DFT results

12R-Ba4ZrRu3O12 was studied in r²SCAN, where its mean electron effective mass equals 4.40 m_e.
Cl6 Co1 Cs2 K1 (space group Immm, orthorhombic) was studied in r²SCAN+U+rVV10, where its mean electron effective mass equals 28.00 m_e.